First-principles data

TaW8Mo3 (C2/m) was studied in r2SCAN, where its second-order elastic constant C46 equals 0.0 GPa.
Sr2Ni3CuSn4 (P-4m2) was studied in r2SCAN, where its Ni 3d PDOS per atom integrated over occupied states equals 9.0, its Ni 3d-band center vs. E_F (occupied states) equals -1.64 eV, its Cu 3d PDOS per atom integrated over occupied states equals 9.8, its Cu 3d-band center vs. E_F (occupied states) equals -3.24 eV, its Sn 5s PDOS per atom integrated over occupied states equals 1.6 and its Sn 5s-band center vs. E_F (occupied states) equals -7.55 eV.